Computed values

compound	symmetry	theory	isochoric specific heat at 298 K [J/(g K)]
Ba2VO(PO4)2	C2/c	r2SCAN+U	0.452
DyCuOSe	P4/nmm	r2SCAN	0.278
Sr₃TeS₂	P-3m1	r2SCAN+rVV10	0.316
LiAlSi₂O₆	C2/c	r2SCAN	0.847
rock-salt RbBr	Fm-3m	r2SCAN+rVV10	0.298
LiBeP	P4/nmm	r2SCAN	1.27
MgSc₂O₄	Fd-3m	r2SCAN	0.737
Ba12FeSi3S20	Pm	r2SCAN+rVV10	0.338